We ran PET-MAD-S 1.6 (machine-learned potential) on Y4As2PSb [Cmmm, No. 65] and found that its volume of the unit cell is 406.8 Å³ and its number of formula units Z is 2.

When TiGe2O6 [C2, No. 5] is calculated with MACE-MPA-0 (machine-learned potential), the volume of the unit cell is 294.0 Å³ and the number of atoms in the cell is 18.

We ran r2SCAN meta-GGA on ScP2 [P21/c, No. 14] and found that its volume of the unit cell (12 atoms) is 204.6 Å³.

We ran DFT-LDA on Hf3In [Pm-3n, No. 223] and found that its volume of the unit cell is 162.6 Å³ and its number of formula units Z is 2.